Simulation summary

KCuSe (P-6m2) by r²SCAN+rVV10 -> density 4.26 g/cm³, cohesive energy 3.38 eV/atom
CsSnAs (P6₃mc) by r²SCAN+rVV10 -> density 5.13 g/cm³, energy above competing phases 10 meV/atom, cohesive energy 2.94 eV/atom
KLi2CrF6 (P-31m) by r²SCAN+U -> density 2.53 g/cm³, energy above competing phases 50 meV/atom
silver iodide (P6₃/mmc) by r²SCAN+rVV10 -> density 6.89 g/cm³, cohesive energy 2.56 eV/atom; vs experimental value: AgI (phase not stated): density = 5.71 g/cm³ (298 K), cohesive energy = 109 kcal/mol (four-coordinate structure)
K₂Fe₆O₁₁ (P1) by r2SCAN meta-GGA -> density 3.69 g/cm³, cohesive energy 4.76 eV/atom, states at Fermi level 0.19 per eV per atom
CaPb₂ (I4₁/amd) by r2SCAN meta-GGA -> density 8.44 g/cm³, energy above competing phases 32 meV/atom, cohesive energy 3.03 eV/atom, states at Fermi level 0.42 per eV per atom
LiY2S2F3 (P4mm) by r2SCAN meta-GGA -> density 4.01 g/cm³, energy above competing phases 34 meV/atom, cohesive energy 5.57 eV/atom
In₄PbBi₅ (I-4) by r2SCAN meta-GGA -> density 7.10 g/cm³, energy above competing phases 52 meV/atom, cohesive energy 2.40 eV/atom, states at Fermi level 0.31 per eV per atom
SrPt₂Al₂ (P4/nmm) by r2SCAN meta-GGA -> density 8.94 g/cm³, cohesive energy 5.13 eV/atom, states at Fermi level 0.47 per eV per atom
Pb2TeSe (R-3m) by r²SCAN+rVV10 -> density 8.20 g/cm³, energy above competing phases 8 meV/atom, cohesive energy 3.42 eV/atom
RaPtCu (P6₃/mmc) by r²SCAN+rVV10 -> density 10.59 g/cm³, cohesive energy 4.37 eV/atom, states at Fermi level 0.431 per eV per atom
YHf2SbO8 (P1) by GGA-PBEsol -> density 7.99 g/cm³
TaOI3 (C2/m) by r²SCAN+rVV10 -> density 6.18 g/cm³, energy above competing phases 7 meV/atom, cohesive energy 4.37 eV/atom
zincochromite (zinc chromite), +2.4% biaxial strain in the (001) plane by GGA-PBEsol (remark: not the ground state) -> density 5.315 g/cm³, mean distance to the nearest neighbour 1.978 Å, shortest distance from Zn to its first shell of neighbours 1.990 Å, longest distance from Zn to its first shell of neighbours 1.990 Å, strain normal to the (001) plane -2.755 %; vs experimental value: unstrained ZnCr2O4 (Fd-3m): density = 5290 kg/m³
GaAlS₃ (Cc) by r2SCAN meta-GGA -> density 2.92 g/cm³, energy above competing phases 9 meV/atom, cohesive energy 4.08 eV/atom
Sn2P2S6 (P-1) by r²SCAN+rVV10 -> density 3.28 g/cm³, cohesive energy 3.66 eV/atom; vs experimental value: Sn2P2S6 (monoclinic, second modification): density = 3.6 g/cm³
MgGa₂ (P-62m) by r2SCAN meta-GGA -> density 4.95 g/cm³, cohesive energy 2.58 eV/atom, states at Fermi level 0.28 per eV per atom
CsFe₂PTe (I4mm) by r2SCAN meta-GGA -> density 5.21 g/cm³, cohesive energy 3.61 eV/atom
Na6UMg2P (Pmmn) by r2SCAN meta-GGA -> density 2.29 g/cm³, energy above competing phases 108 meV/atom, cohesive energy 2.03 eV/atom, states at Fermi level 0.53 per eV per atom
α-lithium vanadyl phosphate by r²SCAN+U -> density 3.31 g/cm³, energy above competing phases 11 meV/atom
zirconium nickel tin half-Heusler by r2SCAN meta-GGA -> density 7.81 g/cm³, cohesive energy 5.29 eV/atom; vs experimental value: density = 7.81 g/cm³ (MgAgAs type, X-ray density, X-ray powder diffraction)
BeTiN₂ (P3m1) by r2SCAN meta-GGA -> density 3.99 g/cm³, cohesive energy 5.94 eV/atom
Cs₂AgBr₄ (I4/mmm) by vdW-DF3-opt2 -> density 4.55 g/cm³, energy above competing phases 21 meV/atom, states at Fermi level 0.46 per eV per atom
V₃AuN (Pm-3m) by GGA-PBEsol -> density 10.02 g/cm³, states at Fermi level 1.12 per eV per atom